Simulation summary

Within HSE06 hybrid DFT, BiScO4 [P2/c] is found to have a HSE06 bulk modulus of 158 GPa, a shear modulus (HSE06) of 73 GPa and a Young's modulus E from the HSE06 hybrid functional of 191 GPa.